Simulation summary

trigonal Br6 Ca1 Mn1 Tl1 in P-3, trigonal / r2SCAN+U+rVV10 / number of 6s electrons per thallium atom in filled states: 1.6 / centre of gravity of the occupied Tl 6s states with respect to the top of the valence band: -4.22 eV / number of 6p electrons per thallium atom in filled states: 1.1 / number of 3d electrons per manganese atom in filled states: 5.2 / centre of gravity of the occupied Mn 3d states with respect to the top of the valence band: -3.33 eV / number of 4p electrons per bromine atom in filled states: 5.5
monoclinic NH₄CH₂NS₂ in Cc, monoclinic / r2SCAN+rVV10 / number of 3p electrons per sulfur atom in filled states: 4.5 / centre of gravity of the occupied S 3p states with respect to the top of the valence band: -1.64 eV
orthorhombic Cd1 O7 Sb1 Ti1 Yb1 in Imma, orthorhombic / r²SCAN / number of 2p electrons per oxygen atom in filled states: 5.0 / centre of gravity of the occupied O 2p states with respect to the top of the valence band: -2.58 eV
tetragonal Ag2 Sb1 Sc1 in P4/mmm, tetragonal / r²SCAN / number of 5p electrons per antimony atom in filled states: 3.9 / centroid of the occupied Sb 5p PDOS (EF = 0): -3.38 eV
TaHS in P-3m1 / r2SCAN+rVV10 / number of 5d electrons per tantalum atom in filled states: 4.0 / centroid of the occupied Ta 5d PDOS (EF = 0): -3.82 eV / number of 1s electrons per hydrogen atom in filled states: 1.1 / centroid of the occupied H 1s PDOS (EF = 0): -7.11 eV / number of 3p electrons per sulfur atom in filled states: 4.3 / centroid of the occupied S 3p PDOS (EF = 0): -3.89 eV
rhombohedral Cs2 Cu1 F12 Ni3 in R-3m, rhombohedral / r2SCAN+U / number of 5p electrons per cesium atom in filled states: 6.0 / centroid of the occupied Cs 5p PDOS (EF = 0): -5.70 eV / number of 3d electrons per copper atom in filled states: 8.7 / centroid of the occupied Cu 3d PDOS (EF = 0): -5.42 eV / number of 3d electrons per nickel atom in filled states: 8.0 / centroid of the occupied Ni 3d PDOS (EF = 0): -2.41 eV
Ce2PO2 in P-3m1 / r²SCAN / number of 2p electrons per oxygen atom in filled states: 4.7 / centroid of the occupied O 2p PDOS (EF = 0): -4.45 eV
monoclinic O13 Pb4 Sb3 V1 in Cm, monoclinic / r2SCAN+U / number of 6s electrons per lead atom in filled states: 1.8 / centre of gravity of the occupied Pb 6s states with respect to the top of the valence band: -7.13 eV / number of 6p electrons per lead atom in filled states: 1.0 / centre of gravity of the occupied Pb 6p states with respect to the top of the valence band: -4.77 eV / number of 3d electrons per vanadium atom in filled states: 3.0 / centre of gravity of the occupied V 3d states with respect to the top of the valence band: -2.19 eV
TlSc2IO8 in Cmmm / r²SCAN / number of 6s electrons per thallium atom in filled states: 0.8 / centre of gravity of the occupied Tl 6s states with respect to the top of the valence band: -5.38 eV / number of 6p electrons per thallium atom in filled states: 0.7 / centre of gravity of the occupied Tl 6p states with respect to the top of the valence band: -3.22 eV / number of 3d electrons per scandium atom in filled states: 1.1 / centre of gravity of the occupied Sc 3d states with respect to the top of the valence band: -2.81 eV
V2GaC in R3m / r²SCAN / number of 2p electrons per carbon atom in filled states: 3.3 / centroid of the occupied C 2p PDOS (EF = 0): -4.70 eV
C11H15N5O2 in P-1 / r2SCAN+rVV10 / number of 2p electrons per carbon atom in filled states: 2.6 / centre of gravity of the occupied C 2p states with respect to the top of the valence band: -5.40 eV / number of 1s electrons per hydrogen atom in filled states: 0.7 / centre of gravity of the occupied H 1s states with respect to the top of the valence band: -5.75 eV / number of 2p electrons per oxygen atom in filled states: 4.7 / centre of gravity of the occupied O 2p states with respect to the top of the valence band: -4.25 eV
tetragonal Ga2 Mo2 Y1 in I4/mmm, tetragonal / r²SCAN / number of 4d electrons per yttrium atom in filled states: 2.1 / centroid of the occupied Y 4d PDOS (EF = 0): -2.47 eV / number of 4d electrons per molybdenum atom in filled states: 5.3 / centroid of the occupied Mo 4d PDOS (EF = 0): -2.37 eV / number of 4s electrons per gallium atom in filled states: 1.0 / centroid of the occupied Ga 4s PDOS (EF = 0): -7.31 eV
triclinic Gd2 O7 V2 in P-1, triclinic / r2SCAN+U / number of 2p electrons per oxygen atom in filled states: 4.9 / centre of gravity of the occupied O 2p states with respect to the top of the valence band: -4.44 eV
Fr2NiO2 in I4/mmm / r2SCAN+U+rVV10 / number of 3d electrons per nickel atom in filled states: 8.2 / centre of gravity of the occupied Ni 3d states with respect to the top of the valence band: -2.36 eV / number of 2p electrons per oxygen atom in filled states: 5.2 / centre of gravity of the occupied O 2p states with respect to the top of the valence band: -1.35 eV
tetragonal Al1 V1 Zr1 in P4mm, tetragonal / r²SCAN / number of 4d electrons per zirconium atom in filled states: 3.2 / centroid of the occupied Zr 4d PDOS (EF = 0): -1.80 eV / number of 3d electrons per vanadium atom in filled states: 4.0 / centroid of the occupied V 3d PDOS (EF = 0): -1.35 eV / number of 3p electrons per aluminum atom in filled states: 2.3 / centroid of the occupied Al 3p PDOS (EF = 0): -2.72 eV
cubic Ir2 Si1 Zn1 in Fm-3m, cubic / r²SCAN / number of 5d electrons per iridium atom in filled states: 8.3 / centroid of the occupied Ir 5d PDOS (EF = 0): -4.22 eV / number of 3d electrons per zinc atom in filled states: 10 / centroid of the occupied Zn 3d PDOS (EF = 0): -8.38 eV / number of 3p electrons per silicon atom in filled states: 2.9 / centroid of the occupied Si 3p PDOS (EF = 0): -6.38 eV
tetragonal Fe1 Ga2 S4 in I-42m, tetragonal / r²SCAN / number of 3d electrons per iron atom in filled states: 6.4 / centre of gravity of the occupied Fe 3d states with respect to the top of the valence band: -2.95 eV / number of 4s electrons per gallium atom in filled states: 1.0 / centre of gravity of the occupied Ga 4s states with respect to the top of the valence band: -8.40 eV / number of 4p electrons per gallium atom in filled states: 1.7 / number of 3p electrons per sulfur atom in filled states: 4.7
skutterudite Ge₃Ir₂Se₃ / r²SCAN / number of 4p electrons per selenium atom in filled states: 4.3 / centre of gravity of the occupied Se 4p states with respect to the top of the valence band: -4.01 eV
Rb2BaCdAs2 in Pmc21 / r2SCAN+rVV10 / number of 4p electrons per rubidium atom in filled states: 6.0 / centre of gravity of the occupied Rb 4p states with respect to the top of the valence band: -12.28 eV / number of 5p electrons per barium atom in filled states: 6.0 / centre of gravity of the occupied Ba 5p states with respect to the top of the valence band: -13.01 eV / number of 4d electrons per cadmium atom in filled states: 10 / centre of gravity of the occupied Cd 4d states with respect to the top of the valence band: -8.39 eV
cubic Br20 Ge1 Rb8 Zr6 in Fm-3m, cubic / r2SCAN+rVV10 / number of 4p electrons per germanium atom in filled states: 2.9 / centre of gravity of the occupied Ge 4p states with respect to the top of the valence band: -3.91 eV / number of 4p electrons per bromine atom in filled states: 5.5 / centre of gravity of the occupied Br 4p states with respect to the top of the valence band: -4.92 eV
orthorhombic As3 Rb2 in Fmmm, orthorhombic / r2SCAN+rVV10 / number of 4p electrons per rubidium atom in filled states: 6.0 / centre of gravity of the occupied Rb 4p states with respect to the top of the valence band: -12.07 eV / number of 4s electrons per arsenic atom in filled states: 1.7 / centre of gravity of the occupied As 4s states with respect to the top of the valence band: -10.84 eV / number of 4p electrons per arsenic atom in filled states: 3.7 / centre of gravity of the occupied As 4p states with respect to the top of the valence band: -2.91 eV
monoclinic Cs1 Fe1 Se3 Ti1 in P2₁/m, monoclinic / r2SCAN+rVV10 / number of 5p electrons per cesium atom in filled states: 6.0 / centroid of the occupied Cs 5p PDOS (EF = 0): -9.54 eV / number of 3d electrons per iron atom in filled states: 6.5 / centroid of the occupied Fe 3d PDOS (EF = 0): -3.28 eV / number of 3d electrons per titanium atom in filled states: 2.7 / centroid of the occupied Ti 3d PDOS (EF = 0): -2.70 eV
monoclinic C₁₆H₁₃NO₃S₂ in P2₁, monoclinic / r2SCAN+rVV10 / number of 2p electrons per nitrogen atom in filled states: 3.8 / centre of gravity of the occupied N 2p states with respect to the top of the valence band: -4.95 eV / number of 3p electrons per sulfur atom in filled states: 2.6 / centre of gravity of the occupied S 3p states with respect to the top of the valence band: -4.85 eV
monoclinic C₂H₆CsF₂Ga in C2/c, monoclinic / r2SCAN+rVV10 / number of 5p electrons per cesium atom in filled states: 6.0 / centre of gravity of the occupied Cs 5p states with respect to the top of the valence band: -6.17 eV / number of 4s electrons per gallium atom in filled states: 0.7 / centre of gravity of the occupied Ga 4s states with respect to the top of the valence band: -4.56 eV / number of 4p electrons per gallium atom in filled states: 1.0 / centre of gravity of the occupied Ga 4p states with respect to the top of the valence band: -3.32 eV
tetragonal Ir3 Ni1 in I4/mmm, tetragonal / r²SCAN / number of 3d electrons per nickel atom in filled states: 8.7 / centroid of the occupied Ni 3d PDOS (EF = 0): -2.25 eV / number of 5d electrons per iridium atom in filled states: 7.9 / centroid of the occupied Ir 5d PDOS (EF = 0): -3.76 eV
tetragonal Ag2 Cd1 O4 Si1 in I-4, tetragonal / r²SCAN / number of 2p electrons per oxygen atom in filled states: 5.2 / centre of gravity of the occupied O 2p states with respect to the top of the valence band: -3.75 eV
monoclinic Cl6 Pd1 Pu1 in C2/m, monoclinic / r2SCAN+rVV10 / number of 4d electrons per palladium atom in filled states: 8.7 / centre of gravity of the occupied Pd 4d states with respect to the top of the valence band: -2.07 eV / number of 6d electrons per plutonium atom in filled states: 2.1 / number of 5f electrons per plutonium atom in filled states: 5.0 / centre of gravity of the occupied Pu 5f states with respect to the top of the valence band: -1.33 eV / number of 3p electrons per chlorine atom in filled states: 5.2
monoclinic C₃H₅N₉O₄ in P2₁/m, monoclinic / r2SCAN+rVV10 / number of 2p electrons per carbon atom in filled states: 1.8 / centre of gravity of the occupied C 2p states with respect to the top of the valence band: -6.68 eV / number of 1s electrons per hydrogen atom in filled states: 0.4 / centre of gravity of the occupied H 1s states with respect to the top of the valence band: -7.89 eV / number of 2p electrons per oxygen atom in filled states: 4.6 / centre of gravity of the occupied O 2p states with respect to the top of the valence band: -3.61 eV
orthorhombic Mg2 Si1 in Pnma, orthorhombic / r²SCAN / number of 3p electrons per silicon atom in filled states: 4.4 / centroid of the occupied Si 3p PDOS (EF = 0): -2.44 eV
rhombohedral C5 Sc1 Ta4 in R-3m, rhombohedral / r²SCAN / number of 3d electrons per scandium atom in filled states: 1.8 / centroid of the occupied Sc 3d PDOS (EF = 0): -3.46 eV / number of 5d electrons per tantalum atom in filled states: 3.6 / number of 2p electrons per carbon atom in filled states: 3.4 / centroid of the occupied C 2p PDOS (EF = 0): -4.29 eV
cubic Bi1 Ga1 in Fm-3m, cubic / r2SCAN+rVV10 / number of 4s electrons per gallium atom in filled states: 1.4 / centroid of the occupied Ga 4s PDOS (EF = 0): -5.66 eV / number of 4p electrons per gallium atom in filled states: 1.9 / number of 6s electrons per bismuth atom in filled states: 1.7 / centroid of the occupied Bi 6s PDOS (EF = 0): -10.79 eV / number of 6p electrons per bismuth atom in filled states: 3.0
orthorhombic La1 Li1 N4 Pu2 in Cmcm, orthorhombic / r²SCAN / number of 5f electrons per plutonium atom in filled states: 4.9 / centroid of the occupied Pu 5f PDOS (EF = 0): -1.64 eV / number of 2p electrons per nitrogen atom in filled states: 3.9 / centroid of the occupied N 2p PDOS (EF = 0): -3.08 eV